First-principles data

Task: estimate the Stillinger-Weber (force field) result for Hg3CdSTe3 in Pmm2.
Answer: K_0 46 GPa

Q: What does rev-vdW-DF2 give for a neutral Se vacancy (site 1 of 3) in Mo2Se3Te in P3m1 (24-atom cell, from the pure elements)?
A: The formation energy is 3.3 eV.